Calculated properties

Crystal & Symmetry & System & Method & Remark & Result & measured \\
\hline
tetragonal In$_{2}$BiSb & I$\bar{4}$2d & - & r2SCAN+rVV10 & - & pressure coefficient of the highest-frequency mode 6.5 cm-1/GPa; Grüneisen parameter of the highest-frequency mode 1.57; smallest Gruneisen parameter of phonon modes at 50 cm-1 and above 1.2; bulk modulus B 42 GPa & - \\
Mn2ZnAs2 & P-3m1 & - & HSE06+D3 & D3 may have made this false; in its own antiferromagnetic order & magnetic moment 0.00 μ_B/atom & - \\
monoclinic Zn$_{2}$SiF$_{8}$ & C2/m & - & r2SCAN & - & energy above the convex hull 65 meV per atom; crystal binding energy relative to isolated atoms 4.24 eV atom⁻¹; density 4.35 g/cm^3 & - \\
rhombohedral IGZO & R3m & Cd-on-In substitution, site fraction 1/4 & PBE0 & - & calculated gap between the highest occupied and lowest unoccupied levels 0.000 eV; net spin magnetisation per cell 1 μB; largest on-site spin moment 0.181 μB & - \\
tetragonal K$_{4}$Mg$_{3}$Cl$_{10}$ & I4/mmm & - & r2SCAN+rVV10 & - & average Bader volume of K 21.9 Å³; average Bader volume of Mg 5.3 Å³; average Bader volume of Cl 31.9 Å³ & - \\
ScVSb & - & thin film exposing the (001) face, around 13 Å in thickness, indices relative to the ordered structure's axes, outermost Sc exchanged for Y & PBEsol & - & nearest-neighbor distance averaged over all atoms 2.711 Å; thickness t measured between outermost atomic centres 11.35 Å; d$_{NN}$ between a substituted site and the rest of the film 2.998 Å & - \\
YScWO6 & P-31c & - & r2SCAN & - & electronic contribution to the dielectric constant 4.48; phonon contribution to the static permittivity 23.7; index of refraction (n) 2.12; optical anisotropy Δn 0.187; optical reflectivity at photon energies below E$_{g}$ 0.128; electronic polarizability volume 14.7 Å³ per formula unit & - \\
Cu$_{0.75}$Ni$_{0.25}$WO$_{4}$ & P2/c & statistically disordered mixed crystal & r2SCAN+U & The cell didn't keep the structure that is given, since it was strained by 5%, so its values are those of a distorted form & mean Ni–O bond distance in the given structure 2.08 Å; mean Cu–O bond distance in the given structure 2.10 Å & - \\
monoclinic AgInGa$_{4}$Te$_{8}$ (001) & C2 & terminated by a half layer of Te over Ga, Te and Te, from the bulk band edges & r2SCAN+rVV10 & - & surface ionization energy 4.89 eV & - \\
cubic CdTe(100)/cubic RuTe$_{2}$(100) junction & - & - & r2SCAN+rVV10 & - & interface separation energy 0.76 J m-2; shortest distance across the interface 2.84 Å; interface dipole potential -0.22 eV & - \\
NaBiWO4(SeO4) & I-4 & - & r2SCAN & - & valence-band separation E$_{v1}$ − E$_{v2}$ 0.26 eV & - \\
tetragonal Hf$_{2}$NbTe$_{2}$ & I4/mmm & - & PBEsol + SOC & - & median phonon energy weighted by contribution to the resistivity at 77 K 13 meV & - \\
tetragonal Y$_{2}$CrPt$_{3}$Si$_{4}$ & P$\bar{4}$m2 & - & r2SCAN & - & density of electronic states at ε$_{F}$ 0.29 per eV per atom & - \\
tetragonal SrLuCuFeO$_{5}$ & P4mm & - & r2SCAN+U & - & density 6.96 g/cm^3; signed distance to the hull of all other phases (positive above) 28 meV per atom & - \\
pyrite-type GeN$_{2}$ & Pa$\bar{3}$ & - & Boltzmann equation in r2SCAN & - & off-diagonal share of the lattice thermal conductivity at 300 K from r2SCAN Boltzmann transport 0.00 %; anisotropy factor κ$_{lat}$(max)/κ$_{lat}$(min) at T = 300 K from the BTE with the r2SCAN meta-GGA 1.00; κ$_{lat}$ along the lowest-conductivity axis (T = 300 K, r²SCAN) 77.26 W/(m·K); average phonon linewidth-to-frequency ratio at 300 K from the Boltzmann transport equation with r2SCAN 0.50 %; r2SCAN BTE lattice thermal conductivity at 300 K, averaged over x, y and z 77.26 W/(m·K) & - \\
D03 Fe$_{3}$Ga & - & Ni-on-Fe substitution (next to 8 Fe), site fraction 1/24 & r2SCAN+rVV10 & - & substitution energy 0.34 eV & - \\
In2GeSe4 & C2/m & - & GW (G₀W₀@HSE06) & - & calculated band gap 0.75 eV & - \\
orthorhombic CsCuPuSe$_{3}$ & Cmcm & - & r2SCAN+rVV10 & - & 5p orbital population per Cs atom (occupied states) 6.0; occupied Cs 5p band centre relative to the VBM -8.38 eV; 3d orbital population per Cu atom (occupied states) 9.7; occupied Cu 3d band centre relative to the VBM -2.04 eV; 6d orbital population per Pu atom (occupied states) 2.5; 5f orbital population per Pu atom (occupied states) 5.1 & - \\
fluorite ceria & - & - & r2SCAN & - & avg. Bader charge (Ce) 2.40 e; avg. Bader charge (O) -1.20 e & - \\
tetragonal Sr$_{2}$Rh$_{4}$GeSb$_{3}$ & P$\bar{4}$m2 & - & r2SCAN & - & (ρλ)_max (worst transport axis) 34.6 ×10⁻¹⁶ Ω m²; current spin polarization 5 % & - \\
monoclinic CsFe$_{2}$SnCl$_{8}$ & C2/m & - & r2SCAN+U+rVV10 & - & magnetic moment 0.75 μ_B/atom & - \\
tetragonal BaGe$_{2}$P$_{2}$ & P4$_{2}$mc & interstitial H atom, growth conditions giving the lowest defect formation energy & r2SCAN with HSE06 band edges & - & ΔE$_{f}$(q = +1) with the Fermi energy at the VBM 0.72 eV; ΔE$_{f}$(q = -1) with the Fermi energy at the VBM 2.60 eV & - \\
tetragonal Ba$_{11}$Sr$_{4}$ & P4$_{2}$/mnm & - & r2SCAN & - & magnetic moment 0.00 μ_B/atom & - \\
monoclinic In$_{2}$GaP$_{2}$As (010) & Cm & t$_{film}$ = 8.2 Å & LDA & - & calculated band gap 1.22 eV & - \\
Tl3Cu3Ta2S8 & C2 & Cu vacancy, site 4c at 0.13 0.25 0.68, in the growth that favours it most & r2SCAN+rVV10 with HSE06 band edges & - & defect formation enthalpy with the Fermi energy at midgap 0.08 eV & - \\
amorphous S-Si (33 at.% Si, balance S) & - & - & r2SCAN+rVV10 & a learned potential made the glass & density 1.765 g/cm^3; Young's modulus E 11.112 GPa; ⟨CN⟩ 2.660; average bond length 2.138 Å; formation energy per atom -0.600 eV atom⁻¹ & - \\
PrBO3 & Pnma & interstitial H, in the growth that favours it most & r2SCAN with HSE06 band edges & - & ΔE$_{f}$(q = +1) with the Fermi energy at the VBM -1.77 eV; ΔE$_{f}$(q = -1) with the Fermi energy at the VBM 6.07 eV & - \\
monoclinic W$_{2}$O$_{3}$I$_{4}$ & C2/m & two-dimensional structure, 1-layer-thick film & SCAN+rVV10 & - & cleavage energy E$_{cl}$ 0.22 J m-2 & - \\
hexagonal La$_{10}$Si$_{8}$O$_{3}$(10$\bar{1}$0)/face-centered cubic Au(100) junction, lattice match 2 & - & - & r2SCAN+rVV10 & - & interface separation energy 2.73 J m-2; shortest distance across the interface 2.44 Å; contact potential difference -2.12 eV & - \\
tetragonal La$_{2}$ScMg & P4mm & - & r2SCAN & - & average Bader volume of La 34.8 Å³; average Bader volume of Sc 24.7 Å³; average Bader volume of Mg 29.6 Å³ & - \\
C15 ZrMo2 & Fd-3m & - & PBEsol & - & shear modulus (isotropic average) 60.0 GPa; effective isotropic Young modulus Y 164 GPa; polycrystalline Poisson's ratio ν 0.365; C$_{11}$ 271 GPa; C$_{12}$ 168 GPa; C$_{13}$ 168 GPa & shear modulus = 66.1 GPa (C15 Laves, polycrystal, sample with 5% Mo, corrected for porosity, ultrasonic pulse-echo) \\
AgScF5 & Immm & - & r2SCAN & - & m$_{h}$* (∥ a) 1.1 mₑ; b-axis hole effective mass 4.0 mₑ & - \\